formula; symmetry; case; functional; result
C18H8N2; P21/c, No. 14; -; r2SCAN+rVV10 shifted to the HSE06 gap; "refractive index in the long-wavelength limit 2.43; electronic contribution to the dielectric constant 5.91; refractive index at 589 nm 3.04; birefringence in the long-wavelength limit 1.700; refractive-index anisotropy at 589 nm 2.652; optical absorption edge at 1 μm⁻¹ (direct transitions only) 2.68 eV"
monoclinic BeP2(110)/rhombohedral Sr2NI(11-20) heterointerface; -; -; r2SCAN+rVV10 with HSE06 band edges; "valence-band offset (BeP2 minus Sr2NI) 0.73 eV; conduction-band offset (BeP2 minus Sr2NI) -0.52 eV"
SrZnAsO; P-3m1, No. 164; -; DFT-r2SCAN; "average vibrational frequency of the strontium atoms 146 cm⁻¹; average vibrational frequency of the zinc atoms 155 cm⁻¹; average vibrational frequency of the arsenic atoms 169 cm⁻¹; average vibrational frequency of the oxygen atoms 339 cm⁻¹"
Mg3Ag2Al; P4/mmm; -; DFT-r2SCAN; "electric field gradient V_zz at Al -0.43 ×10²¹ V/m²; quadrupole asymmetry parameter for aluminum 0.00; abs(C_Q) for Al 1.53 MHz; highest ν_NQR(Al) 0.460 MHz"
Ti5Co4Pd; P4/mmm; -; DFT-r2SCAN; "modulus of rigidity 63.8 GPa; Young's modulus 169 GPa; Poisson's ratio (μ) 0.32; theoretical density 6.99 g/cm^3; bulk modulus B 156 GPa; elastic anisotropy index Aᵁ 0.54"
Hf2Te5; P21/m, No. 11; -; PET-MAD, harmonic, on a structure that the potential relaxed and DFT didn't; "lowest zone-center optical phonon frequency (MLIP, imaginary shown as negative) 29 cm⁻¹; highest zone-centre mode wavenumber from an ML force field neglecting LO/TO splitting 210 cm⁻¹; lowest phonon frequency at cell-doubling wavevectors from a machine-learning potential (negative if imaginary) 13 cm⁻¹; imaginary soft-mode frequency from an ML potential (most negative value, 0 if none) 0 cm⁻¹; highest phonon frequency from a machine-learned interatomic potential 210 cm⁻¹; first moment of the normalised phonon DOS from a machine-learned potential 102 cm⁻¹"
PtPd(11-20) surface; P-6m2, No. 187; thickness t = 6.8 Å; PET-OMAD-S (machine-learned potential); surface energy per unit area 1.93 J m⁻²
Ni6AuZn2; C2/m, No. 12; -; DFT-r2SCAN; "logarithmic derivative of the magnetic moment with respect to volume 3.10; bulk modulus B 181 GPa"